As measured, (NH4)3Ga2(PO4)3 (monoclinic) has a density of 2.732 g/cm³ (calculated from X-ray cell).
Task: estimate the r2SCAN meta-GGA result for (NH4)3Ga2(PO4)3 (C2/c).
Answer: density 2.74 g cm⁻³, energy relative to competing phases -18 meV per atom and cohesion energy 4.35 eV atom⁻¹

In the lab, ZrBr4 (Pa-3) shows a cohesive energy of 3.75 eV per atom (heats of formation). In the lab, ZrBr4 (cubic, Pa-3) shows a density of 3.98 g/cm³ (298 K).
Task: estimate the r2SCAN+rVV10 result for ZrBr4 (zirconium tetrabromide) (I-42m).
Answer: density 3.74 g cm⁻³ and cohesion energy 3.87 eV atom⁻¹

Experimentally, IrSbS (tolovkite, P213) has a density of 10.5 g/cm³ (calculated from X-ray cell).
Q: What does r2SCAN meta-GGA give for IrSbS (Pca21) (spin-paired calculation)?
A: The density is 10.25 g cm⁻³ and the cohesion energy is 4.79 eV atom⁻¹.

Q: What does r2SCAN meta-GGA give for the ruthenium zinc silicide Ru3ZnSi2 (P4/mmm)?
A: The density is 9.26 g cm⁻³, the energy relative to competing phases is 2 meV per atom, the cohesion energy is 5.45 eV atom⁻¹ and the density of states at the Fermi energy is 0.66 per eV per atom.

Task: estimate the r2SCAN meta-GGA result for the Na-Li-Co-Ga compound NaLi3Co2Ga6 (P6/mmm) (spin-paired calculation).
Answer: density 5.55 g cm⁻³, cohesion energy 2.85 eV atom⁻¹ and density of states at the Fermi energy 0.412 per eV per atom

Q: What does r2SCAN meta-GGA give for the technetium arsenide Tc2As3 (P-1)?
A: The density is 8.44 g cm⁻³, the cohesion energy is 4.55 eV atom⁻¹ and the density of states at the Fermi energy is 0.31 per eV per atom.

When TiO2 (P21/c) is measured, the density is 4.72 g/cm³ (akaogiite). When TiO2 (phase not stated) is measured, the cohesive energy is 1916 kJ/mol (atomization enthalpy from thermochemical formation enthalpies).
Q: What does DFT (PBE) give for baddeleyite-type titanium dioxide (P21/c)?
A: The density is 4.43 g cm⁻³, the energy relative to competing phases is 70 meV per atom and the cohesion energy is 6.83 eV atom⁻¹.

Q: What does r2SCAN meta-GGA give for LiYZr2O6 (Pmc21)?
A: The density is 5.04 g cm⁻³ and the cohesion energy is 6.96 eV atom⁻¹.

Q: What does r2SCAN+rVV10 give for the Rh-Pb compound RhPb2 (I4/mmm)?
A: The density is 12.29 g cm⁻³, the energy relative to competing phases is 86 meV per atom, the cohesion energy is 4.01 eV atom⁻¹ and the density of states at the Fermi energy is 0.53 per eV per atom.

Q: What does r2SCAN meta-GGA give for the Lu-Pd-Al compound LuPd2Al3 (P6/mmm)?
A: The density is 7.55 g cm⁻³, the energy relative to competing phases is -4 meV per atom, the cohesion energy is 4.75 eV atom⁻¹ and the density of states at the Fermi energy is 0.32 per eV per atom.

Q: What does r2SCAN meta-GGA give for antiperovskite Sc3InC (Pm-3m)?
A: The density is 4.62 g cm⁻³, the energy relative to competing phases is -174 meV per atom and the density of states at the Fermi energy is 0.07 per eV per atom.

Task: estimate the r2SCAN meta-GGA result for the Hf-Ni-Sn compound Hf8Ni9Sn8 (P-4m2).
Answer: density 10.64 g cm⁻³, energy relative to competing phases 19 meV per atom, cohesion energy 5.39 eV atom⁻¹ and density of states at the Fermi energy 0.15 per eV per atom

Q: What does r2SCAN+U give for the cobalt uranium oxide CoU6O14 (R3)?
A: The density is 10.46 g cm⁻³ and the density of states at the Fermi energy is 0.22 per eV per atom.

Measurements on CoO2H (R-3m) find a density of 4.92 g/cm³ (NaHF2 type, X-ray density, X-ray powder diffraction).
Q: What does r2SCAN+U give for beta-cobalt oxyhydroxide?
A: The density is 5.03 g cm⁻³.

Experimentally, ScAlO3 (Pnma) has a density of 4.28 g/cm³ (perovskite).
Q: What does DFT (PBE) give for ScAlO3 perovskite (Pnma)?
A: The density is 4.18 g cm⁻³, the energy relative to competing phases is 29 meV per atom and the cohesion energy is 6.62 eV atom⁻¹.

When Cr2WO6 (P42/mnm) is measured, the density is 6680 kg/m³.
Task: estimate the r2SCAN+U result for the chromium tungsten oxide Cr2WO6 (P312).
Answer: density 6.90 g cm⁻³